beta-Si3N4 in No. 176, Ce dopant on a Si site, at the defect's most favorable μ limit by r²SCAN with HSE06 band edges (remark: further charges may be stable) → energy of formation for net charge +1 with the electron chemical potential at the VBM 3.77 eV, energy of formation for net charge 0 with the electron chemical potential at the VBM 4.40 eV, energy of formation for net charge -1 with the electron chemical potential at the VBM 7.75 eV, energy of formation for net charge -2 with the electron chemical potential at the VBM 13.46 eV, energy of formation for net charge -3 with the electron chemical potential at the VBM 19.48 eV, energy of formation for net charge -4 with the electron chemical potential at the VBM 25.50 eV